{"compound": "tetragonal Hf3Si2(100)/monoclinic ZnSiO3(110) contact", "method": "r2SCAN+rVV10 with HSE06 band edges", "remark": "this method failed a lab check: a barrier's change between two metals on one substrate", "Ec − EF at the interface [eV]": 1.24, "EF − Ev at the interface [eV]": 4.31}